Calculated properties

Crystal; Space group; Method; Remark; Result
tetragonal Mn2MgN2; P42/nmc; HSE06 hybrid DFT; -; calculated smallest direct gap 1.86 eV
orthorhombic Y2SrSe4; Pnma; HSE06 hybrid DFT; -; calculated smallest direct gap 2.22 eV
orthorhombic Rb8As2Te; Immm; HSE06 hybrid DFT; -; "calculated smallest direct gap 0.96 eV; calculated SOC-corrected band gap 0.82 eV; calculated minimum direct band gap with spin-orbit coupling 0.95 eV"
Rb3AcPu2Te6; C2/m; HSE06 hybrid DFT; -; calculated smallest direct gap 1.79 eV
KIn5Cl6; C2/m; r²SCAN+rVV10; -; calculated smallest direct gap 1.42 eV
KLa5S8; I-4; HSE06 hybrid DFT; -; "calculated smallest direct gap 2.90 eV; calculated SOC-corrected band gap 2.85 eV"
monoclinic TiU2Rb3S6; C2/m; HSE06 hybrid DFT; -; calculated smallest direct gap 0.59 eV
tetragonal AlInSe2; I4/mcm; HSE06 hybrid DFT; -; "calculated smallest direct gap 0.32 eV; calculated SOC-corrected band gap 0.10 eV"
orthorhombic CdPrCsTe3; Cmcm; HSE06 hybrid DFT; 4f levels left out; "calculated smallest direct gap 2.22 eV; calculated SOC-corrected band gap 1.90 eV; calculated minimum direct band gap with spin-orbit coupling 1.98 eV"
monoclinic AlLi4SbO6; C2; HSE06 hybrid DFT; -; "calculated smallest direct gap 6.20 eV; calculated SOC-corrected band gap 6.01 eV; calculated minimum direct band gap with spin-orbit coupling 6.20 eV"
monoclinic Cr3Mn3O8; C2/m; r²SCAN+U; -; calculated smallest direct gap 1.25 eV
CuZnF4; C2/c; r2SCAN meta-GGA; -; calculated smallest direct gap 2.10 eV
orthorhombic gadolinium scandate; -; HSE06 hybrid DFT; -; calculated smallest direct gap 6.19 eV
orthorhombic KLaSiC4N8; P21212; r2SCAN meta-GGA; -; calculated smallest direct gap 4.33 eV
Tl3Mn2USe6; C2/m; HSE06 hybrid DFT; -; calculated smallest direct gap 1.27 eV
orthorhombic NaLaC2O6; Pmc21; HSE06 hybrid DFT; -; calculated smallest direct gap 6.77 eV